DFT results

InTe (P-6m2) | r²SCAN+rVV10 and r²SCAN | square of the largest thickness-shear coupling factor k 0.0 % | maximum e_31,f of a clamped film 0.01 C m⁻² | highest figure of merit for piezoelectric energy harvesting 0 GPa
SrBiO3 (R-3c) | HSE06+SOC | Seebeck coefficient along a at zero doping and T = 300 K 4 μV/K | Seebeck coefficient along a at zero doping and T = 600 K 6 μV/K | Seebeck coefficient along a at zero doping and T = 900 K 6 μV/K | c-axis Seebeck coefficient α_c (undoped, T = 300 K) 6 μV/K | c-axis Seebeck coefficient α_c (undoped, T = 600 K) 10 μV/K | c-axis Seebeck coefficient α_c (undoped, T = 900 K) 10 μV/K
Ta2Ir2Au (P4/mbm), neutral vacant gold site, 30-atom supercell, elemental reference states | r²SCAN+D3(BJ)-ATM | formation energy E_f 1.90 eV
Co6NiP4 (P-6m2) | r²SCAN | average Co Bader charge 0.20 e | average Ni Bader charge 0.38 e | average P Bader charge -0.39 e
PrBi2O4I (P4/mmm), holes | r²SCAN+SOC | highest power factor normalised by the relaxation time at 300 K 17 ×10¹⁰ W/(m K² s) | highest power factor normalised by the relaxation time at 600 K 33 ×10¹⁰ W/(m K² s) | highest power factor normalised by the relaxation time at 900 K 48 ×10¹⁰ W/(m K² s)
Sc5SbBi4 (Immm) | HSE | formation enthalpy -0.92 eV/atom
W2Rh3B5 (Imm2) | r²SCAN | density of states at the Fermi level 0.36 per eV per atom
monoclinic arsenic telluride (001) grown on cubic magnesium selenide (100) | r²SCAN+rVV10 | work of separation 0.36 J/m^2 | smallest cross-interface atomic separation 2.87 Å | interface dipole -0.03 eV